Simulation summary

According to r²SCAN+rVV10, MnSn4 (I4/mmm, tetragonal) has a unit cell volume of 250.8 Å³ and a number of atoms in the cell of 10. According to PBEsol, Ni3PO7 (R3m, rhombohedral) (remark: not the ground state; doubtful) has a unit cell volume (hexagonal axes) of 345.0 Å³ and a number of formula units Z of 3. According to HSE06, Ta4AlSi (I422, tetragonal) has a cell volume (12 atoms) of 197.9 Å³. According to PET-MAD-S 1.6 (machine-learned potential), Al3Te2Se2 (C2/m) has a unit cell volume (Z = 2) of 330.1 Å³. At the r²SCAN+rVV10 level, IrBr2F2 (Cmmm, orthorhombic) shows a volume of the unit cell of 178.0 Å³ and a number of formula units Z of 2. According to r2SCAN, ZrSn3O8 (Immm) has a conventional cell volume (24 atoms) of 296.8 Å³ and a volume per atom of 12.37 Å³. According to r2SCAN, ThNiB4 (P4/mmm) has a unit cell volume (6 atoms) of 63.60 Å³ and a volume per atom of 10.60 Å³. According to r2SCAN, TaNb2CP2 (Cm, monoclinic) has a conventional cell volume (Z = 2) of 176.6 Å³. According to HSE06, W4NbMo3 (Cm, monoclinic) has a unit cell volume of 253.7 Å³, a number of formula units Z of 2 and a volume per atom of 15.85 Å³. At the r2SCAN level, Fe3Pd4Cu (P4/mmm, tetragonal) shows a unit cell volume (Z = 1) of 108.9 Å³ and a volume per atom of 13.61 Å³. At the r2SCAN level, Ag4TeS7 (R3, rhombohedral) shows a unit cell volume (hexagonal axes, 36 atoms) of 757.1 Å³. At the r2SCAN level, Ca6PbSiO2 (Fm-3m) shows a cell volume V of 864.8 Å³, a number of atoms in the cell of 40 and a volume per atom of 21.62 Å³. According to PBE, Ni2InSb (P2_1, monoclinic) has a unit-cell volume of 134.7 Å³ and a number of formula units Z of 2. According to r²SCAN+rVV10, FrSb2Se4 (P-1, triclinic) has a cell volume of 443.9 Å³, a number of formula units Z of 2 and a volume per atom of 31.71 Å³. According to r²SCAN+U, NaMg2VF8 (Cmmm, orthorhombic) has a volume of the conventional unit cell of 280.6 Å³ and a number of formula units Z of 2. At the r²SCAN+D3(BJ) level, Zr3NbAl2C2 (P3m1, trigonal) shows a unit cell volume of 130.8 Å³ and a number of formula units Z of 1. According to PET-OMAD-S (machine-learned potential), InGaAsSb (I2_12_12_1, orthorhombic) has a cell volume V of 452.7 Å³ and a number of formula units Z of 4. At the r²SCAN+U+rVV10 level, InTiSnI6 (C2) shows a cell volume V (Z = 2) of 736.9 Å³ and a volume per atom of 40.94 Å³. At the r²SCAN+rVV10 level, AcSBr (P2_1/c, monoclinic) shows a unit-cell volume (12 atoms) of 386.4 Å³. At the r2SCAN level, Sr3Ge2 (P4/mbm, tetragonal) shows a unit cell volume (Z = 2) of 323.0 Å³. According to MACE-MPA-0 (machine-learned potential), ZrPtSi2 (Pmn2_1, orthorhombic) has a unit-cell volume (Z = 2) of 125.7 Å³. At the Stillinger-Weber (force field) level, Cd4SSe2Te (I-42m, tetragonal) shows a cell volume of 454.3 Å³, a number of atoms in the cell of 16 and a volume per atom of 28.39 Å³. According to PBEsol, cubic LaAlO3 (Pm-3m) has a unit cell volume (5 atoms) of 53.63 Å³. According to r2SCAN, Sc4Ru2ZnGa (R-3m, rhombohedral) has a cell volume V (hexagonal axes, 24 atoms) of 415.0 Å³.